* β-magnesium silicide: WC unit cell volume (12 atoms) 258.4 Å³, volume per atom 21.53 Å³
* Co₂NiAl₃ [P3m1, No. 156]: PET-OMat-S (machine-learned potential) unit cell volume 76.38 Å³, number of formula units Z 1
* BaCu₂ [P6/mmm, No. 191]: PET-OMat-S (machine-learned potential) unit cell volume 74.27 Å³, number of formula units Z 1
* Au₆In₂SnSb [Pmm2, No. 25]: PET-OMat-S (machine-learned potential) unit cell volume (Z = 1) 229.4 Å³
* Sn₂ClF₅ [I4mm, No. 107]: r2SCAN unit cell volume 355.5 Å³, number of atoms in the cell 16
* W₃Se₂Te₄ [P6̄m2, No. 187]: rev-vdW-DF2 unit cell volume 221.1 Å³, number of atoms in the cell 9
* SrNi2Ir [R-3m]: r2SCAN unit cell volume (hexagonal axes) 232.4 Å³, number of atoms in the cell 12
* BiTeI (bismuth telluroiodide) [P3m1, No. 156]: LDA unit cell volume (Z = 1) 107.0 Å³